DFT results

crystal, symmetry, system, functional, remark, magnetic moment per atom [μB per atom]
monoclinic Li3La2CeS6, "C2/m, no. 12", -, r2SCAN, -, 0.1
Sr2Ti2O5, Pmmm, on the lattice of Ba2Ti2O5, PBEsol, doubtful, 0.0
Ba5Sr4Ca4, Cm, -, r2SCAN, -, 0.1
orthorhombic ScPd3Sn, "Pnma, no. 62", -, r2SCAN, -, 0.0